Formula & Symmetry & Method & Unit-cell volume [Å³] & Number of formula units Z \\
\hline
W$_{3}$Mo & Cmmm & EAM (force field) & 126.7 & 2 \\